First-principles data

* CsKI2 in R-3m: r2SCAN+rVV10 enthalpy of formation -1.72 eV per atom
* Hg$_3$S$_2$Se in P6$_3$mc: LDA (remark: doubtful: it includes the strain energy of another functional's geometry) enthalpy of formation -0.20 eV per atom
* ScGa3N4 in Pmn21: r2SCAN enthalpy of formation -0.92 eV per atom
* Mg$_4$In$_{14}$Sb$_{17}$ in Cm: r2SCAN+rVV10 enthalpy of formation -0.23 eV per atom
* BaPt$_2$As in I$\bar{4}$2d: HSE06 (remark: doubtful) enthalpy of formation -0.95 eV per atom
* BaZnGa in Imm2: BLYP (remark: doubtful: it includes the strain energy of another functional's geometry) enthalpy of formation -0.37 eV per atom
* Sc2Ge in Pnma: r2SCAN enthalpy of formation -0.74 eV per atom
* Ba3In2P4 in Pnnm: r2SCAN+rVV10 enthalpy of formation -1.02 eV per atom